r²SCAN+U+rVV10 gives TiSiO₃ (space group C2/m) (remark: the magnetic order is undecided) a magnetic moment per formula unit of 0.00 μB.

r2SCAN predicts that Re₂CeSiC (space group Cmcm) has a magnetic moment per formula unit of 0.00 μB.

r2SCAN predicts that double perovskite DyBa₂SbO₆ (remark: other calculations of this phase find no net moment) has a magnetic moment per formula unit of 5.0 μB.

PBE gives D022 Al₃Ta a magnetic moment per formula unit of 0.00 μB.

r2SCAN gives AlCr₂C MAX phase a magnetic moment per formula unit of 0.00 μB.

r2SCAN predicts that NdN (space group Fm-3m) (remark: other calculations of this phase find no net moment) has a magnetic moment per formula unit of 3.00 μB.

PBE0 gives pyrochlore Y2Hf2O7 (space group Fd-3m) a magnetic moment per formula unit of 0.00 μB.

r2SCAN gives NiPrP (space group P6₃/mmc) (remark: 4f moments left out) a magnetic moment per formula unit of 0.00 μB.

r²SCANh predicts that Sc₄TeS₅ (space group C2) has a magnetic moment per formula unit of 0.00 μB.

r2SCAN gives Co₂LaGe₂ (space group I4/mmm) a magnetic moment per formula unit of 0.00 μB.

PW91 predicts that Fe₆TaSi₆ (space group P6/mmm) (remark: not the ground state) has a magnetic moment per formula unit of 7.63 μB.

r2SCAN predicts that NbZr₄C₅ (space group C2/m) has a magnetic moment per formula unit of 0.00 μB.

rev-vdW-DF2 gives OsB2 (space group P63/mmc) a magnetic moment per formula unit of 0.00 μB.

r²SCAN+rVV10 predicts that Cu₂SiTe₃ (space group Imm2) has a magnetic moment per formula unit of 0.00 μB.

r2SCAN gives rutile TiO₂ (space group P4₂/mnm) a magnetic moment per formula unit of 0.00 μB.

AM05 predicts that CuNi (space group Pm-3m) has a magnetic moment per formula unit of 0.23 μB.